Simulation summary

Within r²SCAN+rVV10, cubic Cs2KGaCl6 (No. 225) is found to have a unit cell volume (40 atoms) of 1190 Å³.